Computed values

| Formula | Symmetry | Functional | Remark | Net magnetic moment [μB per formula unit] |
|---|---|---|---|---|
| FeGa<sub>2</sub>Se<sub>4</sub> | P-42m | optB88-vdW | not the ground state | 4.01 |
| BiGaO3 | Cm | optB86b-vdW | - | 0.00 |